With DFT (r2SCAN), we obtain for lutetium(III) oxide (No. 63) an electron effective mass of 0.65 electron masses.

Calculations on C6H12MnN8O4 (No. 2) with r2SCAN+rVV10 yield a Neel temperature of 17 K, a mean field temperature of 85 K, a Curie Weiss temperature of -86 K and a magnon bandwidth of 8.8 meV.

Calculations on PuTlK2Cl6 (No. 14) with r2SCAN+U yield a calculated least direct gap of 2.04 eV and a calculated band gap with spin-orbit coupling of 1.80 eV.

With r2SCAN+rVV10 with HSE06 band edges, we obtain for HfSeS/MoSe2 bilayer (remark: this method failed a lab check: barrier for holes) a hole barrier from the lower sheet into the upper of 0.502 eV.

Calculations on the (0 0 1) surface plane of α-MnMoO4-type chromium orthovanadate (terminated by O (out of CrO), with V beneath, from the bulk band edges) with r2SCAN+U yield a surface ionization energy of 7.87 eV.

Calculations on platinum(II) sulfate (No. 72) with r2SCAN+rVV10 yield an electron effective mass of 0.65 electron masses.

Calculations on MnY2O2Se2 (No. 115) with r2SCAN shifted to the HSE06 gap yield a refractive index at long wavelengths of 2.37, an electronic permittivity of 5.64, a refractive index at 589 nm of 2.51, a birefringence at long wavelengths of 0.092, a birefringence at 589 nm of 0.126 and a Abbe number of 13.

With hybrid DFT (HSE06), we obtain for K2TaSbO6 (Fm-3m) a volume of 12.5 Å³ per atom.

With DFT (r2SCAN), we obtain for TaGaCa2O6 (No. 14) a vibrational free energy (50 K) of 64 meV/atom, a vibrational free energy (100 K) of 63 meV/atom, a vibrational free energy (200 K) of 54 meV/atom, a vibrational free energy (298 K) of 38 meV/atom, a vibrational free energy (600 K) of -48 meV/atom and a vibrational free energy (1000 K) of -219 meV/atom.

With r2SCAN+U+rVV10 shifted to the HSE06 gap, we obtain for FeBr2Cl (Imm2) a calculated onset above band gap of 0.16 eV, an onset of direct absorption at 10 per μm of 2.78 eV, a direct absorption at 589 nm of 0.00 per μm and an efficiency of an ideal solar cell 0.5 μm thick by direct absorption of 9.6 %.

Calculations on ZnNiHf2N (No. 129) with DFT (r2SCAN) yield a volume of 13.8 Å³ per atom.

Calculations on a cubic HfN(100)/cubic Mo(100) stack with r2SCAN+rVV10 yield a work of separation of 5.98 J/m², a shortest distance across of 2.21 Å and a contact potential of -1.69 eV.

With hybrid DFT (HSE06), we obtain for lead niobate (No. 146) an electronic permittivity of 5.08, a refractive index of 2.25, a birefringence of 0.009, a reflectance below the gap of 0.149 and an electronic polarisability of 17.0 Å³ per formula unit. Measurements on PbNb2O6 (phase not stated) find a refractive index of 2.4 (at 671 nm, least principal value).

Calculations on Al4In2AsPSb4 (No. 8) (+3.38% shear strain between [001] and [010]) with DFT (r2SCAN) yield an energy relative to the unstrained cell of 3.370 meV/atom and a shear stress of 1.106 GPa.

With r2SCAN shifted to the HSE06 gap, we obtain for UCd2Tl2O6 (No. 12) a refractive index at 589 nm (nearly perpendicular to the ab plane) of 2.25, a refractive index at 589 nm (at 9° from a) of 2.31 and a refractive index at 589 nm (along b) of 2.32.

With r2SCAN+U and HSE06, we obtain for FeCuY2O6 (No. 14) an electronic permittivity of 7.55, an ionic permittivity of 14.6, a refractive index of 2.75, a birefringence of 0.176, a reflectance below the gap of 0.218 and an electronic polarisability of 18.0 Å³ per formula unit.